glassy O63.64La18.18Si18.18, Pt_{Si} defect; HSE06 (remark: this method failed its lab check; a learned potential made the glass); standard deviation over sites of the transition level above valence band (0/-1) 0.56 eV; standard deviation over sites of the transition level above valence band (-1/-2) 0.37 eV; standard deviation over sites of the transition level above valence band (-2/-3) 0.68 eV; standard deviation over sites of the transition level above valence band (-3/-4) 0.29 eV; standard deviation over sites of the transition level above valence band (0/-2) 0.43 eV
glassy O60La40, Mn_{La} defect; HSE06 (remark: this method failed its lab check; a learned potential made the glass); standard deviation over sites of the transition level above valence band (+2/+1) 0.53 eV; standard deviation over sites of the transition level above valence band (+1/0) 0.41 eV; standard deviation over sites of the transition level above valence band (0/-1) 0.25 eV; standard deviation over sites of the transition level above valence band (+2/0) 0.09 eV
glassy N57.14Si42.86, P_{Si} defect; HSE06 (remark: this method failed its lab check in oxides; a learned potential made the glass); standard deviation over sites of the transition level above valence band (0/-1) 0.65 eV; standard deviation over sites of the transition level above valence band (+1/-1) 0.40 eV
amorphous SiO2, Se on O's site; HSE06 (remark: this method failed its lab check; a learned potential made the glass; HSE06 spreads holes too much in silica; often metastable); standard deviation over sites of the transition level above valence band (0/-1) 0.25 eV